compound  space group  functional  result
Au4MoO4  P21/c  PET-MAD, harmonic, at constant volume, on a structure that the potential relaxed and DFT didn't  lattice specific heat C_v at 298 K (harmonic phonons, ML potential) 188.1 J/(mol K)
LaYIn2Se4  P2/m  r2SCAN+rVV10  vibrational entropy at 50 K 72.8 J/(mol K); vibrational entropy at 100 K 168.0 J/(mol K); vibrational entropy at 200 K 292.0 J/(mol K); vibrational entropy at 298 K 368.8 J/(mol K); vibrational entropy at 600 K 506.4 J/(mol K); vibrational entropy at 1000 K 608.0 J/(mol K)